{"formula": "ScVBr6", "sg": "P-31m", "xc": "PBE", "remark": "another spin order may be lower", "magnetic moment [μB/formula unit]": 2.0}
{"formula": "CaAl2Te4", "sg": "P4/nbm, no. 125", "xc": "r²SCAN+rVV10", "magnetic moment [μB/formula unit]": 0.00}
{"formula": "GdPtP", "sg": "P-6m2", "xc": "r2SCAN", "magnetic moment [μB/formula unit]": 7.2}
{"formula": "Rh2Co3Ni", "sg": "P3m1", "xc": "HSE06", "remark": "another spin order may be lower", "magnetic moment [μB/formula unit]": 8.47}
{"formula": "Hf2Ti2Ni4Si7", "sg": "I4/mmm, no. 139", "xc": "PBE", "magnetic moment [μB/formula unit]": 0.00}
{"formula": "Li6NpO6", "sg": "R-3m, no. 166", "xc": "r2SCAN", "magnetic moment [μB/formula unit]": 0.00}
{"formula": "CsK2RuO4", "sg": "P-1, no. 2", "xc": "r2SCAN", "magnetic moment [μB/formula unit]": 0.00}
{"formula": "TaPdAu2", "sg": "P2_1/m, no. 11", "xc": "r2SCAN", "magnetic moment [μB/formula unit]": 0.00}
{"formula": "HfMnIr2", "sg": "Fm-3m, no. 225", "xc": "r2SCAN", "magnetic moment [μB/formula unit]": 5.0}
{"formula": "LuZr3S6", "sg": "C2/m, no. 12", "xc": "r2SCAN", "magnetic moment [μB/formula unit]": 0.00}
{"formula": "Ca3SiSe5", "sg": "R-3m, no. 166", "xc": "r2SCAN", "magnetic moment [μB/formula unit]": 0.00}
{"formula": "Hf2NbTiO8", "sg": "Pmm2, no. 25", "xc": "LDA", "magnetic moment [μB/formula unit]": 0.46}
{"formula": "CaCd2IrO6", "sg": "P2_1/c, no. 14", "xc": "r2SCAN", "magnetic moment [μB/formula unit]": 0.00}
{"formula": "Ca2VO4", "sg": "Fd-3m, no. 227", "xc": "PBEsol+SOC", "remark": "other calculations of this phase find no net moment", "magnetic moment [μB/formula unit]": 1.00}
{"formula": "Li2ReBr6", "sg": "P-31m", "xc": "PBEsol+SOC", "remark": "not the ground state", "magnetic moment [μB/formula unit]": 2.87}
{"formula": "Mg2SbO3(OH)3", "sg": "Cm, no. 8", "xc": "r²SCAN+rVV10", "magnetic moment [μB/formula unit]": 0.00}
{"formula": "Mn6AlSi", "sg": "C2/m, no. 12", "xc": "r2SCAN", "remark": "the magnetic order is undecided", "magnetic moment [μB/formula unit]": 0.00}
{"formula": "YAl3B2", "sg": "P6/mmm", "xc": "PBEsol", "magnetic moment [μB/formula unit]": 0.00}
{"formula": "Tl2NiGaF7", "sg": "Imma, no. 74", "xc": "PBE+U", "magnetic moment [μB/formula unit]": 0.00}
{"formula": "CaHf15Si16", "sg": "Cm, no. 8", "xc": "r2SCAN", "magnetic moment [μB/formula unit]": 0.00}
{"formula": "Ce3GaN", "sg": "Pm-3m, no. 221", "xc": "HSE06", "magnetic moment [μB/formula unit]": 3.18}
{"formula": "SrLa2B15H2", "sg": "I4/mmm, no. 139", "xc": "PBEsol", "magnetic moment [μB/formula unit]": 0.00}
{"formula": "U3CS", "sg": "Cm", "xc": "r2SCAN", "magnetic moment [μB/formula unit]": 0.00}
{"formula": "Ge3S5", "sg": "C2/c, no. 15", "xc": "r²SCAN+rVV10", "magnetic moment [μB/formula unit]": 0.00}